[r²SCAN+rVV10] monoclinic Cs3NpCl6 (No. 12): volume of the conventional unit cell (20 atoms) = 770.2 Å³
[r2SCAN] triclinic Cd2Al2Te5 (No. 1): unit cell volume (Z = 1) = 299.3 Å³
[r2SCAN] AgNbO3 (C2/m): unit-cell volume = 298.8 Å³, number of formula units Z = 4
[PBEsol] cubic NaBiTi2O6 (No. 225): unit cell volume (Z = 4) = 456.3 Å³
[PBEsol] tetragonal WCrN (No. 129): unit cell volume = 62.64 Å³, number of formula units Z = 2
[r2SCAN] orthorhombic CaNiSi (No. 62): volume of the unit cell = 203.3 Å³, number of formula units Z = 4
[r2SCAN] Ru2HfGa (Fm-3m): volume of the conventional unit cell (Z = 4) = 242.4 Å³, volume per atom = 15.15 Å³
[r²SCAN+rVV10] BiCl3 (R3m): unit cell volume (hexagonal axes) = 338.4 Å³, number of atoms in the cell = 12
[MACE-MPA-0 (machine-learned potential)] tetragonal La2RuGa10 (No. 139): cell volume V = 523.7 Å³, number of atoms in the cell = 26, volume per atom = 20.14 Å³
[r2SCAN] K3AgTe2 (Ibam): volume of the unit cell (24 atoms) = 1031 Å³
[r2SCAN] monoclinic YHf2NbO8 (No. 8): unit cell volume (24 atoms) = 281.8 Å³, volume per atom = 11.74 Å³
[PET-OMat-S+D3(BJ) (machine-learned potential)] triclinic AgGaP2Se5S (No. 1): cell volume = 228.1 Å³, number of formula units Z = 1